Crystal; Space group; Theory; Enthalpy of formation [eV/atom]
In2La4O; I4/mmm; r2SCAN+D3(BJ)-ATM; -1.25